Computed values

PET-OMAD-S (machine-learned potential) predicts that ullmannite-type IrSbSe (P213) has a volume per atom of 19.7 A^3/atom. r2SCAN+U predicts that Li2VCl4 (Cmmm) has a C44 of 18.7 GPa, a C55 of 13.3 GPa and a C66 of 17.4 GPa. r2SCAN+rVV10 gives C10H15ClCuN2O2S (P-1) an E above hull of 196 meV per atom, an E_coh per atom of 4.49 eV atom⁻¹ and a density of 1.79 g cm⁻³. DFT-HSE06 predicts that a chlorine–selenium defect pair (Cl_S–Se_S) in 2H-molybdenum(IV) sulfide (remark: Cl_S–Se_S(0) has its parts in two layers) has a (0/+1) charge transition level above the VBM of 0.90 eV and a donor ionization energy (0/+1) of 0.54 eV. r2SCAN+U predicts that SrYCoO4 (Cmcm) has an E above hull of 88 meV per atom and a density of 5.98 g cm⁻³. DFT-r2SCAN gives BaPdIn (C2/m) a C44 of 18.0 GPa, a C55 of 14.7 GPa, a C66 of 27.8 GPa, a C15 of 7.7 GPa, a C25 of 9.1 GPa and a C35 of -9.8 GPa. DFT-HSE06 gives Na2SiN2 (Ibam) a calculated band gap of 3.58 eV. DFT-r2SCAN predicts that CaAg4Al6 (P-6m2) has a C11 of 105 GPa, a C12 of 90.5 GPa, a C13 of 60.8 GPa, a C33 of 131 GPa and a C44 of 34.8 GPa. r2SCAN + spin-orbit coupling predicts that hole transport in BaInGeF (P4/nmm) (remark: The undoped crystal's own electrons and holes change the coefficient by 10 μV/K or more up to 10²⁰ per cm³ at 300 K, up to 10²¹ at 600 K and up to 10²¹ at 900 K, and the second set's often at heavier doping and lower temperature too. Those values, of which some even have their sign reversed, hang on the overlap, and on giving electrons and holes the same relaxation time. r2SCAN can close a real gap. HSE06 gives these bands no gap) has a maximum S²σ/τ at 600 K of 8.9 ×10¹⁰ W/(m K² s) and a maximum S²σ/τ at 900 K of 7.8 ×10¹⁰ W/(m K² s). r2SCAN with HSE06 band edges predicts that La vacancy in LaBiCu2O2Se2 (P4mm) (in the growth that favours it most) has a defect formation energy E^f for a mid-gap Fermi level of 1.21 eV. r2SCAN+U gives aluminum orthovanadate (Cmcm) a volume per atom of 10.8 A^3/atom. DFT (LDA) predicts that Ti6MnCo (I4/mmm) (at 6 GPa) has a DOS near E_F (about ±0.2 eV) of 1.201 states/eV per atom. r2SCAN+rVV10 gives (H3O)Ag(HSO4)2 (P21/c) an average QTAIM atomic volume of Ag of 18.5 Å^3, an average QTAIM atomic volume of H of 1.3 Å^3, an average QTAIM atomic volume of S of 3.7 Å^3 and an average QTAIM atomic volume of O of 15.6 Å^3. r2SCAN+rVV10 gives a 1T-TaS2 contact to ML TiS3 an unrelaxed work of separation W_sep of 0.301 J/m^2, an interfacial spacing of 3.276 Å and a contact work function of 5.201 eV. DFT-PBEsol gives Y4FeNi3 (I4/mmm) a lowest zone-centre optic mode frequency (negative when imaginary) of 54.76 cm-1. r2SCAN with HSE06 band edges predicts that an oxygen substitutional on phosphorus in FeSi4P4 (P1) (Wyckoff site 1a, x = 0.76, y = 0.64, z = 0.56) has a (0/+1) charge transition level above the VBM of 1.40 eV, a donor ionization energy (0/+1) of 0.47 eV, an acceptor ionization energy (-1/0) of 1.51 eV and a (-1/0) charge transition level below the CBM of 0.36 eV.